Simulation summary

Formula	Symmetry	Case	Functional	Remark	Result
Rb2MnBr4	Fmmm	ε_[001] = -2%, uniaxial	SevenNet-l3i5 (machine-learned potential)	-	energy relative to the unstrained cell 1.205 meV/atom; uniaxial stress, positive in tension -0.551 GPa
Cd3STe2	Imm2	-1% biaxial strain in the (001) plane	Stillinger-Weber (force field)	-	energy relative to the unstrained cell 1.367 meV/atom; mean in-plane stress, positive in tension -0.713 GPa
Ti2Sn2Te3SSe4	P1	+3.6% shear, axes [010] and [001]	optPBE-vdW	-	energy relative to the unstrained cell 1.325 meV/atom; shear stress 0.358 GPa
B2PAs	Pmc21	biaxially strained by -1.2% in the (001) plane	rSCAN	-	energy relative to the unstrained cell 5.235 meV/atom; mean in-plane stress, positive in tension -5.582 GPa
Cd2Be2S3Se	R3m	ε_[1-100] = -0.5%, uniaxial	MACE-MPA-0 (machine-learned potential)	-	energy relative to the unstrained cell 0.103 meV/atom; uniaxial stress, positive in tension -0.314 GPa
Zn8SeTe7	Pmm2	+1.2% shear, axes [100] and [001]	Stillinger-Weber (force field)	-	energy relative to the unstrained cell 0.326 meV/atom; shear stress 0.314 GPa
Y2AlSi2	Immm	biaxially strained by -0.5% in the (001) plane	PET-OMAD-S (machine-learned potential)	-	energy relative to the unstrained cell 0.561 meV/atom; mean in-plane stress, positive in tension -0.911 GPa
wurtzite GaP	P63mc	+1.5% biaxial strain parallel to (10-10), zero out-of-plane strain	GGA-PBEsol	-	energy relative to the unstrained cell 5.742 meV/atom; mean in-plane stress, positive in tension 2.951 GPa
ZnCN2	R-3m	biaxially strained by -2.4% in the (11-20) plane	vdW-DF-cx	-	energy relative to the unstrained cell 11.54 meV/atom; mean in-plane stress, positive in tension -7.351 GPa
C7H8S	P21	+3.6% biaxial strain parallel to (010), zero out-of-plane strain	r²SCAN+D3(BJ)	-	energy relative to the unstrained cell 1.217 meV/atom; mean in-plane stress, positive in tension 0.434 GPa
V3GeN	Cmcm	biaxially strained by +1.2% in the (001) plane	CHGNet 0.3.0 (machine-learned potential)	-	energy relative to the unstrained cell 1.157 meV/atom; mean in-plane stress, positive in tension 1.182 GPa
chalcopyrite AgGaS2	-	+2.4% uniaxial deformation along [110], cell otherwise fixed	MACE-MPA-0 (machine-learned potential)	-	energy relative to the unstrained cell 3.551 meV/atom; uniaxial stress, positive in tension 2.090 GPa
Ba2HfBiO6	P-1	biaxially strained by -1.6% in the (010) plane	MACE-MPA-0 (machine-learned potential)	doubtful	energy relative to the unstrained cell 5.722 meV/atom; mean in-plane stress, positive in tension -3.636 GPa
MgIrSn2	Cmcm	ε_[001] = +1.5%, uniaxial	PET-OMat-S (machine-learned potential)	-	energy relative to the unstrained cell 1.473 meV/atom; uniaxial stress, positive in tension 1.515 GPa
W2MoSe4Te2	P3m1	+1.5% biaxial strain in the (0001) plane, other dimensions held	rev-vdW-DF2	-	energy relative to the unstrained cell 5.871 meV/atom; mean in-plane stress, positive in tension 2.769 GPa
Ge2BiSc3Te8	Pm	+1.5% uniaxial deformation along [010], cell otherwise fixed	r²SCAN+rVV10	-	energy relative to the unstrained cell 1.339 meV/atom; uniaxial stress, positive in tension 1.039 GPa
HfTiVN3	P3m1	+1.6% biaxial strain parallel to (0001), zero out-of-plane strain	PET-OMat-S (machine-learned potential)	-	energy relative to the unstrained cell 8.108 meV/atom; mean in-plane stress, positive in tension 7.790 GPa
InGa3Te3S	P3m1	-2% biaxial strain in the (0001) plane	SCAN+rVV10	-	energy relative to the unstrained cell 5.561 meV/atom; mean in-plane stress, positive in tension -2.014 GPa
HgCdSTe	R3m	biaxially strained by +1% in the (0001) plane	rev-vdW-DF2	-	energy relative to the unstrained cell 1.373 meV/atom; mean in-plane stress, positive in tension 0.678 GPa
HfZr2Ru3	P4/mmm	ε_[001] = -3%, uniaxial	MACE-MPA-0 (machine-learned potential)	-	energy relative to the unstrained cell 14.54 meV/atom; uniaxial stress, positive in tension -9.098 GPa
Cs2PoI6	Fm-3m	+3% biaxial strain in the (110) plane	r²SCAN	-	energy relative to the unstrained cell 4.955 meV/atom; mean in-plane stress, positive in tension 0.514 GPa
La2Sc3P4As	Imm2	biaxially strained by +0.8% in the (010) plane	CHGNet 0.3.0 (machine-learned potential)	-	energy relative to the unstrained cell 1.417 meV/atom; mean in-plane stress, positive in tension 1.207 GPa
Al3NPAs	Imm2	-1% uniaxial strain along [010]	PET-OMat-S (machine-learned potential)	-	energy relative to the unstrained cell 0.834 meV/atom; uniaxial stress, positive in tension -1.506 GPa
Hg4Se3Te	R3m	biaxially strained by -2.4% in the (11-20) plane	HSE	-	energy relative to the unstrained cell 8.573 meV/atom; mean in-plane stress, positive in tension -1.871 GPa